Compound & Symmetry & System & Theory & Result \\
\hline
Bi2Mg4O9 & P-3c1, #165 & n-type carriers & HSE06 + SOC & Seebeck coefficient at 300 K (doping 1e+18 per cm³) -360 μV/K; Seebeck coefficient at 300 K (doping 1e+19 per cm³) -175 μV/K; Seebeck coefficient at 300 K (doping 1e+20 per cm³) -54 μV/K \\
HgCdO2 (100) [C2/m]/Sr3SiO5 (101) [P4/ncc] & - & - & r²SCAN+rVV10 with HSE06 band edges & valence offset (film less substrate) 0.0223 eV; conduction offset (film less substrate) -3.74 eV \\